Q: What does DFT-r2SCAN give for K3LiMgTi4Te9 (P3m1, #156)?
A: The magnetic moment per formula unit is 0.00 μB.

Task: estimate the DFT-r2SCAN result for Fe2Si3 (P-3m1).
Answer: net moment 0.00 μB/formula unit

Task: estimate the DFT-PBEsol result for TaVSe8 (P422, #89).
Answer: net moment per formula unit 0.37 μB

Task: estimate the DFT-r2SCAN result for InZr4Se8 (R-3m, #166).
Answer: magnetic moment per formula unit 0.00 μB

Q: What does PBEsol+SOC give for MoIr2CuAl4 (P4mm, #99)?
A: The net magnetic moment is 0.45 μB per formula unit.

Q: What does r2SCAN+U give for IrWO6 (R-3)?
A: The total spin moment is 0.00 μB/formula unit.

Task: estimate the optB86b-vdW result for mercuric bromide (HgBr2) (Cmc21, #36).
Answer: total magnetic moment per formula unit 0.00 μB

Task: estimate the DFT-PBEsol result for Mn5Ga (Cmmm, #65) (remark: other calculations of this phase find no net moment).
Answer: total magnetic moment 3.39 μB/formula unit

Task: estimate the DFT-PBEsol result for Ca2MgMoO6 (P21/c, #14).
Answer: total spin moment 0.00 μB per formula unit

Task: estimate the DFT-r2SCAN result for Ag2InGaS4 (I-42m, #121).
Answer: magnetic moment 0.00 μB/formula unit

Task: estimate the r2SCAN+rVV10 result for CuSiTe (P-3m1, #164).
Answer: total spin moment per formula unit 0.00 μB

Task: estimate the DFT-HSE06 result for Cr2TiNbHf2N6 (C2, #5) (remark: another spin order may be lower).
Answer: total magnetization 5.00 μB per formula unit